First-principles data

orthorhombic titanium disulfide [Pnma, #62]
functional: DFT (r2SCAN)
net spin moment: 0.00 μB/atom

trigonal AgCrH6Rb2 [P-3m1, #164]
functional: DFT (r2SCAN)
net spin moment: 0.00 μB/atom

rhombohedral Ga13Te20Tl [R3, #146]
functional: r2SCAN+rVV10
net spin moment: 0.00 μB/atom

hexagonal AgSn3Ti5 [P63/mcm, #193]
functional: DFT (r2SCAN)
net spin moment: 0.24 μB/atom